Computed values

Q: What does r2SCAN+U give for Ba₂YFeO₆ [Fm3̄m]?
A: The magnetic moment is 0.00 μB/formula unit.

Task: estimate the HSE06+D3 result for PTeI [R3m].
Answer: net magnetic moment 0.00 μB/formula unit

Q: What does r2SCAN give for CeHf₇O₁₆ [P1]?
A: The magnetic moment is 0.00 μB/formula unit.

Task: estimate the r2SCAN result for Ba₅Sb₂O₂ [Cmmm].
Answer: magnetic moment 0.00 μB/formula unit

Q: What does vdW-DF-cx give for MnVP₂ [P3̄m1] (remark: other calculations of this phase find no net moment)?
A: The total magnetic moment per formula unit is 1.53 μB.

Task: estimate the r2SCAN result for Ti₄B₂N [P2₁].
Answer: magnetic moment 0.00 μB/formula unit

Task: estimate the r2SCAN result for CaYSi₄ [I4̄m2].
Answer: magnetic moment per formula unit 0.00 μB

Task: estimate the r2SCAN result for ScFeIr6 [Fm-3m].
Answer: total magnetic moment per formula unit 0.00 μB

Task: estimate the PBE result for praseodymium oxyiodide [P4/nmm] (remark: other calculations of this phase find no net moment).
Answer: total magnetization 2.00 μB per formula unit

Task: estimate the r2SCAN+rVV10 result for Ba₂Sn [Pnma].
Answer: total magnetization 0.00 μB per formula unit

Task: estimate the r2SCAN result for CaMn3Ti4O12 [Im-3].
Answer: net magnetic moment 0.00 μB per formula unit

Task: estimate the r2SCAN result for RhSn [Pm3̄m].
Answer: magnetic moment 0.00 μB per formula unit

Q: What does r2SCAN+rVV10 give for Tl₃TaS₄ [I4̄3m]?
A: The net moment is 0.00 μB/formula unit.

Q: What does r2SCAN+U give for olivine-type cobalt(III) phosphate?
A: The net moment m per formula unit is 0.00 Bohr magnetons.

Task: estimate the HSE06 result for LaCrAs2 [R-3m] (remark: other calculations of this phase find no net moment).
Answer: total magnetic moment 2.95 μB per formula unit

Q: What does r2SCAN give for Na2YMnF7 [Imma]?
A: The total spin moment per formula unit is 0.00 μB.

Q: What does PBE give for TaSiAs [P4/nmm]?
A: The total magnetization is 0.00 μB per formula unit.

Task: estimate the r2SCAN+U result for Li₄Ni₃FeO₈ [P1̄].
Answer: net moment 0.00 μB/formula unit

Q: What does PBE+U give for K3CuMnO4 [Cmcm] (remark: another spin order may be lower)?
A: The total spin moment per formula unit is 4.00 μB.

Q: What does PBE give for NbMoO₅ [Amm2] (remark: doubtful; another spin order may be lower)?
A: The net moment m per formula unit is 0.64 Bohr magnetons.

Q: What does r2SCAN give for ScAlTeO6 [P312]?
A: The net moment is 0.00 μB/formula unit.

Q: What does revTPSS give for TcIr4 [I4/m]?
A: The total spin moment is 0.00 μB per formula unit.

Q: What does r2SCAN give for Sr₂ZnRhO₆ [Fm3̄m]?
A: The total spin moment is 0.00 μB/formula unit.

Task: estimate the LDA result for CsKMoOF₅ [Imm2] (remark: another spin order may be lower).
Answer: net moment 1.00 μB/formula unit